At the DFT-PBEsol level, CoZnTe2 (space group #160) shows a conventional cell volume (hexagonal axes) of 300.7 Å³ and a number of atoms in the cell of 12.
At the WC level, BaNiSTe (space group #25) shows a conventional cell volume (Z = 2) of 196.6 Å³.
At the DFT-r2SCAN level, In6AlGa3P4As6 (space group Pm) shows a conventional cell volume of 501.7 Å³ and a number of formula units Z of 1.
According to vdW-DF-cx, AlB2-type LuB2 (space group #191) has a conventional cell volume (Z = 1) of 33.03 Å³ and a volume per atom of 11.01 Å³.
According to PET-OMat-S (machine-learned potential), NbSiC2 (space group #156) has a conventional cell volume (12 atoms) of 149.4 Å³ and a volume per atom of 12.45 Å³.
According to DFT-PBEsol, ordered Cd0.5Zn0.5S0.75Se0.25 (space group #8) has a conventional cell volume of 364.5 Å³ and a number of atoms in the cell of 16.
At the DFT-r2SCAN level, Ag2TlO4 (space group #88) shows a conventional cell volume of 355.9 Å³, a number of atoms in the cell of 28 and a volume per atom of 12.71 Å³.
According to DFT-r2SCAN, γ-eucryptite (LiAlSiO4) (space group Pc) has a conventional cell volume (Z = 4) of 322.3 Å³ and a volume per atom of 11.51 Å³.
According to r²SCAN+rVV10, AsSeI (space group #19) has a conventional cell volume (12 atoms) of 358.2 Å³ and a volume per atom of 29.85 Å³.
At the DFT (LDA) level, K2TlGaSe6 (space group Cm) shows a conventional cell volume (20 atoms) of 533.7 Å³.
According to DFT-r2SCAN, Si7Ge3Sn4 (space group R3m) has a conventional cell volume (hexagonal axes) of 1029 Å³ and a number of atoms in the cell of 42.
At the DFT-r2SCAN level, LaYO2(O2) (space group #8) shows a conventional cell volume (12 atoms) of 169.7 Å³.